DFT results

GW (G0W0 from r²SCAN) gives tetragonal Sn3Sr4O10 (I4/mmm) a computed smallest direct gap of 4.76 eV, a VBM quasiparticle weight Z of 0.78, a quasiparticle residue at the bottom of the conduction band of 0.84, a computed band gap with SOC of 4.23 eV and a computed Eg^dir (with SOC) of 4.75 eV.
HSE06 gives Cs4B6Bi5Sb6 (F23) a computed smallest direct gap of 0.82 eV, a crystal density of 5.03 g/cm³ and a decomposition energy (negative if stable) of 30 meV/atom.
HSE06 gives RbAuH (Cmmm) a computed smallest direct gap of 1.55 eV, a computed band gap with SOC of 0.90 eV and a computed Eg^dir (with SOC) of 1.62 eV.
HSE06 predicts that Ca2NiF6 (P42/mnm) has a computed smallest direct gap of 6.57 eV.